First-principles data

filled skutterudite EuRu4P12 | r2SCAN meta-GGA | field gradient's asymmetry (P) 0.72
orthorhombic LaY2Mg3Pt3 [Amm2] | r2SCAN meta-GGA | field gradient's asymmetry (La) 0.24 | field gradient Vzz (Y) 2.24 ×10²¹ V/m² | field gradient's asymmetry (Y) 0.98
monoclinic MnIrSb6 [C2/m] | r²SCAN+rVV10 | field gradient's asymmetry (Mn) 0.96 | quadrupole coupling size (Mn) 4.99 MHz | highest NQR line (Mn) 1.33 MHz
cubic Ba4AgTa3O12 [Im-3m] | r2SCAN meta-GGA | field gradient's asymmetry (Ta) 0.00 | quadrupole coupling size (Ta) 6214 MHz | highest NQR line (Ta) 1332 MHz
Hf2Pt9Cu [P4/mmm] | r2SCAN meta-GGA | field gradient's asymmetry (Hf) 0.00 | field gradient Vzz (Cu) 0.91 ×10²¹ V/m² | field gradient's asymmetry (Cu) 0.00
Ag2AuIn [I4/mmm] | r2SCAN meta-GGA | field gradient's asymmetry (Ag) 0.23 | field gradient Vzz (In) 1.23 ×10²¹ V/m² | field gradient's asymmetry (In) 0.17 | quadrupole coupling size (In) 22.9 MHz | highest NQR line (In) 3.81 MHz
tetragonal Sc2Mg2Ti [I4/mmm] | r2SCAN meta-GGA | field gradient's asymmetry (Ti) 0.02 | quadrupole coupling size (Ti) 7.70 MHz | highest NQR line (Ti) 1.65 MHz
NbV2Pt9 [P4/mmm] | r2SCAN meta-GGA | field gradient's asymmetry (V) 0.00 | quadrupole coupling size (V) 0.225 MHz | highest NQR line (V) 0.048 MHz